Simulation summary

formula; space group; system; theory; remark; result; experimental value
MgScHf2N4; Imma; -; r2SCAN; -; "states at the Fermi level per eV per atom of its element (Sc 3d) 0.31; states at the Fermi level per eV per atom of its element (Hf 5d) 0.28; states at the Fermi level per eV per atom of its element (N 2p) 0.055"; -
LaNi4Zn8; I4/mmm; -; r2SCAN; -; "interband ε2 (3 eV) 15; interband ε2 (5 eV) 7.1"; -
lithium metavanadate; R3c; -; r2SCAN; -; "density 3.73 g/cm³; energy above competing phases 26 meV/atom; cohesive energy 5.46 eV/atom"; LiVO3 (monoclinic, C2/c): density = 3.0005 g/cm³
bilayer with Mo0.25W0.75Se2 on top of SnSb2Te4; -; -; r2SCAN+rVV10 with HSE06 band edges; -; electron barrier from the lower sheet into the upper 0.797 eV; -
AgCrSe2; R-3m; -; r2SCAN; -; "mean Bader basin volume (Ag) 19.3 Å³; mean Bader basin volume (Cr) 10.9 Å³; mean Bader basin volume (Se) 24.7 Å³"; -
HfTaB4; R3m; H_i; r2SCAN; -; "binding energy of one added H atom -0.60 eV; volume that one added H atom takes up 1.1 Å³; change of the cell's net moment with one H atom added 0.00 μB"; -
BaLaBiNiO6; P1; -; r2SCAN+U; -; energy of formation -2.2 eV/atom; -
HfZr3Co2; Fmm2; -; r2SCAN+SOC; -; orbital moments (spins along c, Co) 0.038 μB; -
Cr2Mn3Al; P4/mmm; at 20 GPa; rSCAN; -; volume 10 Å³/atom; -
TiAl/ZnO (0001) stack; -; -; r2SCAN with HSE06 band edges; this method failed its lab check; "electron barrier -0.53 eV; hole barrier 3.03 eV"; -
TiGaGe; Cmcm; -; r2SCAN; -; "logarithmic mean energy of the phonons that couple in r2SCAN 19.2 meV; London penetration depth without defects in r2SCAN 51 nm; coherence length without defects in r2SCAN 1131 nm; product of λ and the phonons' mean square energy 209.8 meV²"; -
Mg(O2)F2; C2/m; -; r2SCAN+rVV10; -; "mean Bader basin volume (Mg) 4.6 Å³; mean Bader basin volume (O) 14.8 Å³; mean Bader basin volume (F) 15.5 Å³"; -
BiMnSbSeS3; Cmc21; (023) surface; r2SCAN+rVV10; may be polar; surface energy 0.5 J/m2; -
Tl2BiSb; Fm-3m; -; r2SCAN; -; "density 10.25 g/cm³; energy above competing phases 201 meV/atom; cohesive energy 2.08 eV/atom; states at Fermi level 0.58 per eV per atom"; -
Au3Sn2Te2; C2/m; -; r2SCAN+rVV10; -; "shear modulus 16.0 GPa; Young's modulus 43.6 GPa; Poisson ratio 0.36; density 10.2 g/cm³; hydrostatic bulk modulus 50.7 GPa; universal anisotropy index 0.62"; -
MnCo2Al4; R-3m; (0001) surface, top layer Al, then Co; r2SCAN; -; surface energy 1.9 J/m2; -
Zr2SSeTe2; P3m1; external pressure of 1 GPa; r2SCAN+D3(BJ); -; lowest optical phonon at the zone centre (negative if imaginary) 28.13 cm⁻¹; -
LiAgV2O4F4; P2/c; conduction electrons; r2SCAN+SOC; The electrons are so heavy that they may hop rather than move in bands, which the calculation assumes; "highest power factor over relaxation time (300 K) 8.1 ×10¹⁰ W/(m K² s); highest power factor over relaxation time (600 K) 7.3 ×10¹⁰ W/(m K² s); highest power factor over relaxation time (900 K) 6.1 ×10¹⁰ W/(m K² s)"; -
G-phase Nb6Co16Si7; -; (111) surface, top layer 3 Co, then Co; r2SCAN; -; work function 4.3 eV; -
BaAu2As2; P2_1/m; -; r2SCAN; -; "states at the Fermi level per eV per atom of its element (Ba 5d) 0.21; states at the Fermi level per eV per atom of its element (Au 5d) 0.19; states at the Fermi level per eV per atom of its element (As 4s) 0.029; states at the Fermi level per eV per atom of its element (As 4p) 0.62"; -
La4P3O4; Amm2; -; r2SCAN; -; volume 21 Å³/atom; -
amorphous Si0.56Mg0.44O1.12N0.3; -; -; r2SCAN+rVV10; a learned potential made the glass; "mean Born charge (Mg) 2.06 e; mean Born charge (N) -2.11 e; mean Born charge (O) -1.80 e; mean Born charge (Si) 3.08 e"; -
CrNi5; P-62m; -; LDA; doubtful; volume 10 Å³/atom; -
CaMnRhP2; I-4m2; -; HSE06; -; lowest optical phonon at the zone centre (negative if imaginary) 182.1 cm⁻¹; -
Fm-3m Ag (110) contact to Ama2 Sr2SnS4 (010); -; -; r2SCAN+rVV10 with HSE06 band edges; this method failed a lab check: a barrier's change between two metals on one substrate; "electron barrier 1.34 eV; hole barrier 2.25 eV"; -
AgZn2InTe4; I-42m; -; HSE06+SOC; -; "undoped conductivity over relaxation time (a, 900 K) 0.0013 ×10¹⁸ per Ω m s; undoped conductivity over relaxation time (c, 900 K) 0.0012 ×10¹⁸ per Ω m s"; -
hexagonal zinc indium sulfide; P-3m1; conduction electrons; HSE06+SOC; -; "Seebeck coefficient at 300 K (doping 1e+18 per cm³) -332 μV/K; Seebeck coefficient at 300 K (doping 1e+19 per cm³) -152 μV/K; Seebeck coefficient at 300 K (doping 1e+20 per cm³) -28 μV/K"; -
LaPt3P; I4mm; -; r2SCAN; -; "mean Bader basin volume (La) 19.1 Å³; mean Bader basin volume (Pt) 19.8 Å³; mean Bader basin volume (P) 13.2 Å³"; -
GeSiC; P3m1; -; HSE12s; -; density of states within about 0.2 eV of the Fermi level 0.145 states/eV per atom; -
NbMo2Fe9; R-3m; -; r2SCAN+SOC; -; spin magnetisation 1.59 T; -
LuNiSi2; Cmcm; -; r2SCAN; -; "colour CIELAB (L*) 75; colour CIELAB (a*) -3; colour CIELAB (b*) 2; colour CIELAB (C*) 4"; -
Mg3SeO6; R-3; -; r2SCAN; -; mean electron mass 0.58 m_e; -